When LaAg₅Te₄ (C2/m, no. 12) is calculated with PBEsol, the unit-cell volume is 539.4 Å³, the number of formula units Z is 2 and the volume per atom is 26.97 Å³.
We ran PBEsol on Cs2KIrO6 (Fm-3m) and found that its volume of the unit cell is 713.1 Å³ and its number of atoms in the cell is 40.
When ScAlBr₆ (P312, no. 149) is calculated with r²SCAN+rVV10, the cell volume is 229.8 Å³, the number of atoms in the cell is 8 and the volume per atom is 28.73 Å³.
When Co₂FeAl (Fm3̄m, no. 225) is calculated with SevenNet-0 (machine-learned potential), the volume of the unit cell is 185.6 Å³, the number of formula units Z is 4 and the volume per atom is 11.60 Å³.
When Hg2SeTe (P3m1) is calculated with PET-OMAD-S+D3(BJ) (machine-learned potential), the cell volume (4 atoms) is 122.3 Å³ and the volume per atom is 30.57 Å³.
We ran LDA on TiCoNi₂Si₂ (Pmc2₁, no. 26) and found that its unit cell volume (12 atoms) is 139.7 Å³.
We ran r2SCAN on LaScF₆ (C2, no. 5) and found that its volume of the conventional unit cell (48 atoms) is 620.6 Å³.
When V₅Ni (Cmmm, no. 65) is calculated with vdW-DF3-opt1, the conventional cell volume is 149.3 Å³ and the number of atoms in the cell is 12.
When NaLiVF₆ (P312, no. 149) is calculated with LDA, the volume of the conventional unit cell is 94.54 Å³, the number of formula units Z is 1 and the volume per atom is 10.50 Å³.
We ran r²SCAN+rVV10 on Rb2K3AgP2 (P63/mmc) and found that its cell volume (Z = 2) is 541.1 Å³.
When Hf2SnSiO8 (Cmm2) is calculated with r2SCAN, the unit cell volume is 266.2 Å³, the number of formula units Z is 2 and the volume per atom is 11.09 Å³.
We ran PBE on CuGaCl4 (I-4) and found that its unit cell volume (12 atoms) is 346.7 Å³.
We ran SevenNet-0 (machine-learned potential) on HfCu₅Au₄ (C2/m, no. 12) and found that its conventional cell volume (20 atoms) is 307.8 Å³ and its volume per atom is 15.39 Å³.
We ran PBE+U on rhombohedral BiFeO3 (R3c) and found that its unit-cell volume (hexagonal axes) is 388.5 Å³ and its number of formula units Z is 6.
When SrInBi (P63/mmc) is calculated with PBE, the cell volume V (6 atoms) is 204.6 Å³.
We ran LDA on Zr₆RhSn (Pm3̄, no. 200) and found that its unit cell volume (Z = 1) is 158.7 Å³.
We ran PBE on ScNbO₄ (P4̄m2, no. 115) and found that its conventional cell volume is 65.21 Å³ and its number of atoms in the cell is 6.
We ran MACE-MPA-0 (machine-learned potential) on Hf2Sn (I4/mmm) and found that its volume of the unit cell (6 atoms) is 129.9 Å³.
We ran PBEsol on hexagonal GaP and found that its unit cell volume is 80.45 Å³ and its number of atoms in the cell is 4.
We ran PET-OMat-S (machine-learned potential) on Zr4Cu4Si3GeAs4 (I-42m) and found that its cell volume (32 atoms) is 525.1 Å³.
We ran r²SCAN+D3(BJ) on K₂RuOsO₂Cl₈ (P1̄, no. 2) and found that its conventional cell volume (14 atoms) is 308.8 Å³.
We ran r2SCAN on Ca₂AgAu₄Si₃ (P4̄m2, no. 115) and found that its conventional cell volume is 196.9 Å³ and its number of formula units Z is 1.
We ran PET-OMat-S+D3(BJ) (machine-learned potential) on NiLi₂Mn₂O₆ (R3, no. 146) and found that its volume of the unit cell (hexagonal axes, 33 atoms) is 314.2 Å³.
We ran HSE06+D3(BJ) on TaB₂F₈ (C2/m, no. 12) and found that its volume of the unit cell (Z = 2) is 306.9 Å³.
When SrMgAu₂Ge₂ (P3̄m1, no. 164) is calculated with r2SCAN, the unit cell volume (Z = 1) is 127.1 Å³.
We ran MS1 on Sr₃SiO (Imma, no. 74) and found that its cell volume (20 atoms) is 521.3 Å³ and its volume per atom is 26.06 Å³.
When CaP₆ (Pm3̄m, no. 221) is calculated with r2SCAN, the conventional cell volume (Z = 1) is 191.8 Å³.
When Cs₂NpSnTe₄ (P2/m, no. 10) is calculated with r²SCAN+rVV10, the volume of the conventional unit cell is 321.6 Å³, the number of formula units Z is 1 and the volume per atom is 40.20 Å³.
We ran HSE06 on CuHg2BS4 (I-4) and found that its unit cell volume is 309.0 Å³ and its number of atoms in the cell is 16.
We ran HSE06 on Na₃LiTi₄Ir₄Sn₄ (P4̄3m, no. 215) and found that its volume of the unit cell (16 atoms) is 259.7 Å³.
We ran optB88-vdW on Ga₅AlAs₅Sb (P3m1, no. 156) and found that its cell volume V (Z = 1) is 301.1 Å³.
When Ti2IrPtNi2Al2 (P-4m2) is calculated with PET-OMat-S (machine-learned potential), the unit cell volume is 111.7 Å³, the number of atoms in the cell is 8 and the volume per atom is 13.96 Å³.